Simulation summary

monoclinic KFeSeS (#5); r2SCAN+rVV10; Bader partial charge averaged over K sites 0.83 e; Bader partial charge averaged over Fe sites 1.01 e; Bader partial charge averaged over Se sites -0.88 e; Bader partial charge averaged over S sites -0.97 e
orthorhombic Ba<sub>2</sub>SiP<sub>3</sub> (#64); r2SCAN+rVV10; Bader partial charge averaged over Ba sites 1.37 e; Bader partial charge averaged over Si sites 1.80 e; Bader partial charge averaged over P sites -1.51 e
monoclinic C<sub>3</sub>H<sub>2</sub>N<sub>2</sub>O<sub>3</sub> (#14); r2SCAN+rVV10; Bader partial charge averaged over C sites 1.73 e; Bader partial charge averaged over H sites 0.55 e; Bader partial charge averaged over O sites -1.21 e; Bader partial charge averaged over N sites -1.33 e
U3HfSb5 (P63/mcm); r2SCAN+rVV10; Bader partial charge averaged over U sites 1.39 e; Bader partial charge averaged over Hf sites 1.27 e; Bader partial charge averaged over Sb sites -1.09 e
Tm4RhIn (F-43m); r2SCAN; Bader partial charge averaged over Tm sites 1.03 e; Bader partial charge averaged over Rh sites -2.55 e; Bader partial charge averaged over In sites -1.57 e
hexagonal Mg<sub>14</sub>CuBi (#187); r2SCAN; Bader partial charge averaged over Cu sites -2.83 e; Bader partial charge averaged over Bi sites -2.57 e
monoclinic V<sub>2</sub>Ir<sub>2</sub>GeSi (#6); r2SCAN; Bader partial charge averaged over V sites 1.31 e; Bader partial charge averaged over Ir sites -1.71 e; Bader partial charge averaged over Ge sites 0.16 e; Bader partial charge averaged over Si sites 0.65 e
tetragonal CrMn<sub>3</sub>Rh<sub>12</sub> (#123); r2SCAN; Bader partial charge averaged over Cr sites 1.05 e; Bader partial charge averaged over Mn sites 0.91 e; Bader partial charge averaged over Rh sites -0.32 e
AgPF6 (R-3); r2SCAN; Bader partial charge averaged over Ag sites 0.87 e; Bader partial charge averaged over P sites 4.00 e; Bader partial charge averaged over F sites -0.81 e
orthorhombic Ti<sub>3</sub>Nb<sub>2</sub>Ge<sub>4</sub> (#62); r2SCAN; Bader partial charge averaged over Ti sites 1.21 e; Bader partial charge averaged over Nb sites 0.91 e; Bader partial charge averaged over Ge sites -1.36 e
triclinic C<sub>22</sub>H<sub>18</sub>Cr<sub>2</sub>HgO<sub>10</sub> (#2); r2SCAN+rVV10; Bader partial charge averaged over Cr sites 1.20 e; Bader partial charge averaged over Hg sites 0.21 e; Bader partial charge averaged over H sites 0.08 e; Bader partial charge averaged over C sites 0.36 e; Bader partial charge averaged over O sites -1.21 e
tetragonal ScMg<sub>2</sub>Zn<sub>3</sub> (#123); r2SCAN; Bader partial charge averaged over Sc sites 1.37 e; Bader partial charge averaged over Mg sites 1.53 e; Bader partial charge averaged over Zn sites -1.48 e
tetragonal Hf<sub>2</sub>CrNi (#123); r2SCAN; Bader partial charge averaged over Hf sites 1.08 e; Bader partial charge averaged over Cr sites -0.81 e; Bader partial charge averaged over Ni sites -1.35 e
rhombohedral SrCa<sub>2</sub>Ag<sub>9</sub> (#166); r2SCAN; Bader partial charge averaged over Sr sites 1.41 e; Bader partial charge averaged over Ca sites 1.37 e; Bader partial charge averaged over Ag sites -0.46 e
tetragonal Zr<sub>5</sub>SnSb<sub>2</sub> (#140); r2SCAN; Bader partial charge averaged over Zr sites 0.97 e; Bader partial charge averaged over Sn sites -1.45 e; Bader partial charge averaged over Sb sites -1.71 e
monoclinic Ca<sub>3</sub>IrGa<sub>3</sub> (#12); r2SCAN; Bader partial charge averaged over Ca sites 1.35 e; Bader partial charge averaged over Ir sites -1.61 e; Bader partial charge averaged over Ga sites -0.81 e